Computed values

| formula | symmetry | system | theory | remark | ΔE_sub [eV] |
|---|---|---|---|---|---|
| α-MoB2 | P6/mmm | Zr substituting for Mo, 1 in 18 | r²SCAN | - | -2.21 |
| 1T-titanium(IV) telluride | P-3m1 | Ga_Ti, 1 out of 9 | r2SCAN+D3(BJ) | - | 2.48 |
| AlB2-type yttrium disilicide | - | Zn_Si, 1 out of 16 | PBEsol | - | -0.62 |
| paratellurite (tellurium(IV) oxide) | - | P_Te, 1 out of 8 | PBEsol | - | -1.84 |
| orthorhombic In₄GaP₃Sb₂ | F222 | Se_Sb, 1 out of 6 | HSE06 | doubtful: it includes the strain energy of another functional's geometry | -0.27 |
| La3Te2S | P-3m1 | P substituting for Te, 1 in 8 | PET-MAD-S 1.6 (machine-learned potential) | - | -0.13 |
| triclinic Ag₅Al₂ | P-1 | Ga_Al, 1 out of 8 | PBEsol | - | 0.22 |
| stibnite diantimony trisulfide | Pnma | Na_Sb (3-fold site), 1 out of 16 | rVV10 | - | 0.13 |